When CaNiZn11 [C2/m] is calculated with r2SCAN, the mean Bader charge (Ca) is 1.35 e, the mean Bader charge (Ni) is -0.44 e and the mean Bader charge (Zn) is -0.08 e.